Computed values

When Ba5Si6 (Cmmm) is calculated with r2SCAN meta-GGA, the interband ε2 (3 eV) is 14 and the interband ε2 (5 eV) is 6.2.
When LiEu3SiO4Cl3 (Pmna) is calculated with r2SCAN meta-GGA, the formation energy is -2.94 eV per atom.
As measured, Tl5Se2Cl (phase not stated) has a formation enthalpy of -421.6 kJ/mol (298 K, EMF). We ran r²SCAN+rVV10 on Tl5Se2Cl (P4/ncc) and found that its energy above hull is 0.0 meV/atom, its cohesive energy is 2.94 eV/atom, its density is 8.61 g/cm³ and its formation energy with spin-orbit coupling is -0.560 eV/atom.
We ran r2SCAN meta-GGA on Ag2MoTe4O12 (C2/c) and found that its elastic constant (C44) is 16.3 GPa, its elastic constant (C55) is 14.4 GPa, its elastic constant (C66) is 15.2 GPa, its elastic constant (C15) is -7.4 GPa, its elastic constant (C25) is -12.0 GPa and its elastic constant (C35) is 3.4 GPa.
We ran HSE06 on a learned potential's paths on Lu vacancy diffusion in Lu6Ge4O17 (P2/c) (ion charge: 3, path: the easiest) and found that its migration barrier is 1.73 eV.
We ran r²SCAN+rVV10 on the GdNbO4(110)/SnO2(100) interface and found that its work of separation is 1.39 J/m², its shortest distance across is 2.05 Å and its interface dipole is -2.07 eV.
When Ca2YBiO6 (R3) is calculated with r2SCAN meta-GGA, the computed band gap is 2.78 eV.
We ran r²SCAN+rVV10 on Cs3TlCd2Br8 (P-3m1) and found that its energy above hull is 76 meV/atom, its cohesive energy is 2.80 eV/atom, its density is 4.31 g/cm³ and its formation energy with spin-orbit coupling is -1.410 eV/atom.
When Ca7RuN6 (Pbcn) is calculated with HSE06 hybrid DFT, the computed band gap is 1.18 eV.
We ran r²SCAN+rVV10 with HSE06 band edges on a film of CaIn2P2(0001) on YF3(101) and found that its valence offset (film less substrate) is 6.95 eV and its conduction offset (film less substrate) is -2.22 eV.
When Ag2(HF)2(HF2)F2 (C2/c) is calculated with r2SCAN meta-GGA, the electron mass (along b) is 3.9 m_e and the electron mass (at 3° from c) is 22 m_e.
We ran r²SCAN with HSE06 band edges on NiSi2/In2AsP(001) (remark: this method failed a lab check: a barrier's change between two contacts on one III–V crystal; this method failed a lab check: a barrier's change between two nitrides or other such compounds on Si or Ge) and found that its electron barrier is 0.157 eV and its hole barrier is 0.594 eV.